Computed values

## Ba4LaIn5 (P4/mmm)
DFT-r2SCAN results
Ba 5d contribution to N(E$_{F}$) in states per eV per Ba atom: 0.41
La 5d contribution to N(E$_{F}$) in states per eV per La atom: 0.68
La 4f contribution to N(E$_{F}$) in states per eV per La atom: 0.087
In 5s contribution to N(E$_{F}$) in states per eV per In atom: 0.046
In 5p contribution to N(E$_{F}$) in states per eV per In atom: 0.55

## monoclinic C5 Mg1 Sc8 (C2/m, #12)
DFT-r2SCAN results
Sc 3d contribution to N(E$_{F}$) in states per eV per Sc atom: 0.50
C 2p contribution to N(E$_{F}$) in states per eV per C atom: 0.046

## Ir3Sn2Ge2 (C2/m)
DFT-r2SCAN results
Ir 5d contribution to N(E$_{F}$) in states per eV per Ir atom: 0.54
Sn 5s contribution to N(E$_{F}$) in states per eV per Sn atom: 0.079
Sn 5p contribution to N(E$_{F}$) in states per eV per Sn atom: 0.34
Ge 4s contribution to N(E$_{F}$) in states per eV per Ge atom: 0.053
Ge 4p contribution to N(E$_{F}$) in states per eV per Ge atom: 0.36

## orthorhombic ordered BaGa$_{0.25}$Al$_{0.75}$ (Pmm2, #25)
DFT-r2SCAN results
Ba 5d contribution to N(E$_{F}$) in states per eV per Ba atom: 0.74
Ga 4s contribution to N(E$_{F}$) in states per eV per Ga atom: 0.024
Ga 4p contribution to N(E$_{F}$) in states per eV per Ga atom: 0.72
Al 3p contribution to N(E$_{F}$) in states per eV per Al atom: 0.70

## monoclinic In2 La2 Mg1 (C2/m, #12)
DFT-r2SCAN results
La 5d contribution to N(E$_{F}$) in states per eV per La atom: 0.74
La 4f contribution to N(E$_{F}$) in states per eV per La atom: 0.065
In 5s contribution to N(E$_{F}$) in states per eV per In atom: 0.016
In 5p contribution to N(E$_{F}$) in states per eV per In atom: 0.46

## sillenite Bi$_{12}$ZnO$_{20}$
DFT-r2SCAN results
Bi 6s contribution to N(E$_{F}$) in states per eV per Bi atom: 0.23
Bi 6p contribution to N(E$_{F}$) in states per eV per Bi atom: 0.085
Zn 3d contribution to N(E$_{F}$) in states per eV per Zn atom: 0.087
O 2p contribution to N(E$_{F}$) in states per eV per O atom: 0.65

## tetragonal Mg1 Sc1 Y1 (I4mm, #107)
DFT-r2SCAN results
Y 4d contribution to N(E$_{F}$) in states per eV per Y atom: 0.78
Sc 3d contribution to N(E$_{F}$) in states per eV per Sc atom: 0.75

## monoclinic Ni1 Pd1 S4 (C2/c, #15)
r2SCAN+rVV10 results
Ni 3d contribution to N(E$_{F}$) in states per eV per Ni atom: 0.17
Pd 4d contribution to N(E$_{F}$) in states per eV per Pd atom: 0.023
S 3p contribution to N(E$_{F}$) in states per eV per S atom: 0.044

## tetragonal As3 Pt4 Sn1 Sr2 (P$\bar{4}$m2, #115)
DFT-r2SCAN results
Sr 4d contribution to N(E$_{F}$) in states per eV per Sr atom: 0.42
Pt 5d contribution to N(E$_{F}$) in states per eV per Pt atom: 0.51
Sn 5s contribution to N(E$_{F}$) in states per eV per Sn atom: 0.14
Sn 5p contribution to N(E$_{F}$) in states per eV per Sn atom: 0.46
As 4s contribution to N(E$_{F}$) in states per eV per As atom: 0.096
As 4p contribution to N(E$_{F}$) in states per eV per As atom: 0.56

## tetragonal Au1 Rh1 Ta2 (P4mm, #99)
DFT-r2SCAN results
Ta 5d contribution to N(E$_{F}$) in states per eV per Ta atom: 0.56
Rh 4d contribution to N(E$_{F}$) in states per eV per Rh atom: 0.40
Au 5d contribution to N(E$_{F}$) in states per eV per Au atom: 0.070

## orthorhombic C1 Ge2 V4 (Pbam, #55)
DFT-r2SCAN results
V 3d contribution to N(E$_{F}$) in states per eV per V atom: 0.93
Ge 4s contribution to N(E$_{F}$) in states per eV per Ge atom: 0.006
Ge 4p contribution to N(E$_{F}$) in states per eV per Ge atom: 0.097
C 2p contribution to N(E$_{F}$) in states per eV per C atom: 0.029

## tetragonal Mo1 Nb1 Ti1 (I4mm, #107)
DFT-r2SCAN results
Ti 3d contribution to N(E$_{F}$) in states per eV per Ti atom: 1.26
Nb 4d contribution to N(E$_{F}$) in states per eV per Nb atom: 1.12
Mo 4d contribution to N(E$_{F}$) in states per eV per Mo atom: 1.10

## hexagonal Al2 Au1 Mg6 (P$\bar{6}$2m, #189)
DFT-r2SCAN results
Au 5d contribution to N(E$_{F}$) in states per eV per Au atom: 0.038
Al 3p contribution to N(E$_{F}$) in states per eV per Al atom: 0.71

## orthorhombic Ca2 Co1 Ir1 N2 (Pmmm, #47)
DFT-r2SCAN results
Ca 3d contribution to N(E$_{F}$) in states per eV per Ca atom: 0.047
Co 3d contribution to N(E$_{F}$) in states per eV per Co atom: 0.61
Ir 5d contribution to N(E$_{F}$) in states per eV per Ir atom: 0.31
N 2p contribution to N(E$_{F}$) in states per eV per N atom: 0.064

## Pd7Pt2In3 (Fmmm)
DFT-r2SCAN results
Pd 4d contribution to N(E$_{F}$) in states per eV per Pd atom: 0.29
Pt 5d contribution to N(E$_{F}$) in states per eV per Pt atom: 0.64
In 5s contribution to N(E$_{F}$) in states per eV per In atom: 0.067
In 5p contribution to N(E$_{F}$) in states per eV per In atom: 0.27

## FePd2F8 (C2/m)
r2SCAN+U results
Fe 3d contribution to N(E$_{F}$) in states per eV per Fe atom: 0.014
Pd 4d contribution to N(E$_{F}$) in states per eV per Pd atom: 0.42
F 2p contribution to N(E$_{F}$) in states per eV per F atom: 0.034